Simulation summary

Compound, Space group, System, Method, Remark, Seebeck coefficient α for a doping density of 1e+18/cm³ at 600 K [uV/K], Seebeck coefficient α for a doping density of 1e+19/cm³ at 600 K [uV/K], Seebeck coefficient α for a doping density of 1e+20/cm³ at 600 K [uV/K], Seebeck coefficient α for a doping density of 1e+21/cm³ at 600 K [uV/K]
CsCuZrSe3, Cmcm, hole-type charge carriers, HSE06+SOC, -, 531, 335, 151, 47
lanthanum niobate, I41/a, hole-type charge carriers, HSE06+SOC, -, 829, 631, 432, 234
wolframite-type MgMoO4, P2/c, holes, HSE06+SOC, -, 812, 613, 415, 220
CsSmS2, P63/mmc, hole-type charge carriers, r2SCAN+SOC, -, 691, 494, 300, 139
strontium zirconium selenide, Pnma, negative charge carriers (e⁻), r2SCAN+SOC, "The undoped crystal's own electrons and holes change the coefficient by 10 μV/K or more up to 10¹⁹ per cm³ at 600 K and up to 10¹⁹ at 900 K, and the second set's often at heavier doping and lower temperature too. Those values hang on the gap, and on giving electrons and holes the same relaxation time. r2SCAN usually makes a gap too narrow. HSE06 gives these bands a gap of 0.69 eV", -176, -333, -163, -39
SrCuScSe2S, Cmcm, negative charge carriers (e⁻), HSE06+SOC, -, -523, -326, -149, -49
Ba3MgSi2O8, P-3, hole-type charge carriers, HSE06+SOC, "The holes are so heavy that they may hop rather than move in bands, which the calculation assumes", 791, 593, 395, 201
CsS3, P-1, hole-type charge carriers, r2SCAN+SOC, -, 689, 490, 292, 96